Compound; Space group; Functional; Result
CaMnMo2O8; No. 119; r²SCAN+U; "avg. Bader vol. (Ca) 11.3 Å³; avg. Bader vol. (Mn) 10.7 Å³; avg. Bader vol. (Mo) 10.7 Å³; avg. Bader vol. (O) 15.7 Å³"
Y2HfNi9; R-3m; r²SCAN; "avg. Bader vol. (Y) 14.0 Å³; avg. Bader vol. (Hf) 14.5 Å³; avg. Bader vol. (Ni) 13.5 Å³"
SrZnBi2; Pnma; r²SCAN+rVV10; "avg. Bader vol. (Sr) 20.6 Å³; avg. Bader vol. (Zn) 18.6 Å³; avg. Bader vol. (Bi) 39.1 Å³"
Ho9CSb5O4; P4/n; r²SCAN; "avg. Bader vol. (Ho) 16.3 Å³; avg. Bader vol. (C) 17.5 Å³; avg. Bader vol. (Sb) 42.2 Å³; avg. Bader vol. (O) 13.9 Å³"
EuNp(PO4)2; No. 2; r²SCAN+U; "avg. Bader vol. (Eu) 15.4 Å³; avg. Bader vol. (Np) 16.8 Å³; avg. Bader vol. (P) 2.7 Å³; avg. Bader vol. (O) 13.6 Å³"
Sc3Au2Zn; No. 164; r²SCAN; "avg. Bader vol. (Sc) 11.4 Å³; avg. Bader vol. (Au) 29.6 Å³; avg. Bader vol. (Zn) 21.4 Å³"
NaAgMnBr6; No. 149; r²SCAN+U+rVV10; "avg. Bader vol. (Na) 9.8 Å³; avg. Bader vol. (Ag) 16.5 Å³; avg. Bader vol. (Mn) 11.5 Å³; avg. Bader vol. (Br) 35.7 Å³"
TlBiP2S6; No. 4; r²SCAN; "avg. Bader vol. (Tl) 30.6 Å³; avg. Bader vol. (Bi) 22.4 Å³; avg. Bader vol. (P) 10.9 Å³; avg. Bader vol. (S) 29.1 Å³"
Yb4Os6O19; I23; r²SCAN; "avg. Bader vol. (Yb) 14.0 Å³; avg. Bader vol. (Os) 10.4 Å³; avg. Bader vol. (O) 12.4 Å³"
MnNi5; P-62m; r²SCAN; "avg. Bader vol. (Mn) 10.1 Å³; avg. Bader vol. (Ni) 11.2 Å³"
Y2Ni3IrAs4; No. 115; r²SCAN; "avg. Bader vol. (Y) 15.0 Å³; avg. Bader vol. (Ni) 13.1 Å³; avg. Bader vol. (Ir) 20.8 Å³; avg. Bader vol. (As) 18.4 Å³"
CsCl-type ScCd; -; r²SCAN; "avg. Bader vol. (Sc) 13.2 Å³; avg. Bader vol. (Cd) 30.5 Å³"
Ca5V3O12F; P-1; r²SCAN; "avg. Bader vol. (Ca) 12.0 Å³; avg. Bader vol. (V) 7.3 Å³; avg. Bader vol. (O) 15.2 Å³; avg. Bader vol. (F) 17.3 Å³"
Sc2PdAu; No. 123; r²SCAN; "avg. Bader vol. (Sc) 10.9 Å³; avg. Bader vol. (Pd) 25.3 Å³; avg. Bader vol. (Au) 27.3 Å³"
Rb2BiNpSe4; No. 10; r²SCAN+rVV10; "avg. Bader vol. (Rb) 28.6 Å³; avg. Bader vol. (Bi) 24.3 Å³; avg. Bader vol. (Np) 22.6 Å³; avg. Bader vol. (Se) 37.8 Å³"
SrPdAs; No. 109; r²SCAN; "avg. Bader vol. (Sr) 18.7 Å³; avg. Bader vol. (Pd) 24.7 Å³; avg. Bader vol. (As) 26.8 Å³"